Calculated properties

Calculations on ordered W<sub>1.5</sub>Mo<sub>1.5</sub>S<sub>10</sub> (Pm) (carriers: holes) with hybrid DFT (HSE06) (remark: or more) yield a largest principal hole effective mass (HSE06) of 50 m_0.